DFT-HSE06 gives CaFe3O5 in Cmcm, orthorhombic a theoretical E_g of 1.93 eV.

r2SCAN+rVV10 predicts that LaRuCoB2(100) surface in I-4m2, tetragonal (7.5 Å slab) has a theoretical E_g of 0.00 eV.